Compound, Symmetry, System, Functional, Remark, Result
barium lanthanum aluminum telluride BaLaAlTe4, #11, "(011) surface plane, terminated by Te over Ba, Te and Te, from the bulk band edges", HSE06, -, surface electron affinity 3.29 eV
C2/m SrBi2O4(100) on Fm-3m CrN(100), -, -, r2SCAN+rVV10, -, interfacial work of separation 0.59 J/m²; minimum atom–atom distance between film and substrate 2.81 Å; potential step due to the interface dipole -0.91 eV
strontium tungsten nitride Sr3WN4, #31, "Li_Sr, 2a position with (x, y, z) = (0, 0.14, 0)", r2SCAN with HSE06 band edges, further charges may be stable, (0/1-) CTL above the VBM 0.58 eV; (0/1-) CTL below the CBM 2.55 eV
yttrium protactinium nitride YPa3N4, #129, (001) surface plane, r2SCAN, -, γ_surf 1.27 J/m²
manganese cadmium telluride MnCd3Te4, #215, -, PET-OMat-S (machine-learned potential), not the ground state, G_VRH 11.80 GPa; isotropic Young's modulus in the Voigt–Reuss–Hill (VRH) scheme 31.99 GPa; highest zone-center phonon frequency of the computed cell 175.7 cm^-1; energy relative to the composition-weighted average of CdTe and MnTe in their F-43m forms -17.39 meV atom⁻¹; ν_VRH 0.356; longitudinal sound speed in the polycrystalline material 3.139 km s⁻¹
lithium technetium oxide Li5TcO5, #12, -, HSE06, -, calculated energy gap 1.58 eV
CoCl2·4H2O, #14, -, r2SCAN+U+rVV10, -, magnetic moment per atom 0.00 Bohr magnetons per atom
F2Li5PSe4, #38, -, r2SCAN, -, mean Li Bader volume 3.9 Å³; mean P Bader volume 14.6 Å³; mean Se Bader volume 36.3 Å³; mean F Bader volume 21.0 Å³
PPd2SiSr, #107, -, r2SCAN, -, min. optical phonon freq. at Γ (imag. as negative) 94.62 cm^-1
LiFeAs, P4/nmm, -, r2SCAN, -, enthalpy of formation -0.49 eV per atom
intermetallic Mg3ZnIn2, #123, -, r2SCAN, -, calculated energy gap 0.00 eV
intermetallic Sc3Rh4Zn, #166, "(10-11) surface plane, terminated by Zn over Rh and, on the other side, terminated by Rh over Sc, Rh, Sc, Rh and Sc", r2SCAN, -, surface energy γ̄ (mean of top and bottom surfaces) 2.02 J/m²; mean tensile surface stress averaged over in-plane directions 1.3 N/m
iron arsenide FeAs4, #12, -, HSE06 + spin-orbit coupling, -, intrinsic carrier density at 600 K 4.9e+16 per cm³; intrinsic carrier density at 900 K 9.4e+17 per cm³
intermetallic SrMgAu, #189, -, r2SCAN, "metallic, and in good metals electrons carry most of the heat", Pugh ratio (K/G) 2.87; P-wave velocity V_P 3.15 km s⁻¹; shear wave velocity 1.54 km s⁻¹; average sound velocity 1.72 km s⁻¹; Debye temperature T_D 172 K; minimum phonon thermal conductivity 0.39 W/(m K)
titanium tantalum carbide Ti3Ta2C4, #12, -, HSE06, -, calculated energy gap 0.00 eV
ScAg3In, Cmcm, -, r2SCAN, -, Sc-site V_zz 0.59 ×10²¹ V/m²; Sc-site field-gradient asymmetry parameter 0.97; Sc quadrupolar coupling magnitude 3.13 MHz; Sc NQR frequency ν_NQR (highest line) 0.604 MHz; In-site V_zz 1.06 ×10²¹ V/m²; In-site field-gradient asymmetry parameter 0.52